Simulation summary

compound; symmetry; method; result
FeMnZrHf; No. 216; r2SCAN; "magnetisation 0.63 T; spin polarisation at Fermi level -36 %"
Ga₂Cr₃V₃; No. 155; r2SCAN; "magnetisation 0.16 T; spin polarisation at Fermi level -13 %"
TiMnSr₂O₆; No. 221; r2SCAN+U; magnetisation 0.15 T
Ni6Pt2Sb; P-1; r2SCAN; "magnetisation 0.35 T; spin polarisation at Fermi level -56 %"
VSrO₃; No. 63; r2SCAN+U; magnetisation 0.13 T
CrMn₃Na₃Se₈; No. 166; r2SCAN; "magnetisation 0.49 T; spin polarisation at Fermi level 100 %"
LiEu2H4; I4/mmm; r2SCAN; "magnetisation 1.99 T; spin polarisation at Fermi level 100 %"
GaRhMg₂Ba; No. 123; r2SCAN; "magnetisation 0.035 T; spin polarisation at Fermi level 34 %"